First-principles data

Task: estimate the PBEsol result for Au2Sn (Cmc2_1).
Answer: volume of the conventional unit cell (12 atoms) 242.9 Å³

Q: What does r2SCAN+rVV10 give for CuMgInTe3 (C222_1)?
A: The volume of the conventional unit cell (24 atoms) is 744.7 Å³.